DFT results

Task: estimate the SevenNet-0 (machine-learned potential) result for CrH2 [Fm-3m] (remark: not the ground state).
Answer: volume of the unit cell 69.07 Å³, number of formula units Z 4 and volume per atom 5.756 Å³

Q: What does SevenNet-l3i5 (machine-learned potential) give for CoPt2 [Cmcm]?
A: The volume of the unit cell is 171.6 Å³ and the number of formula units Z is 4.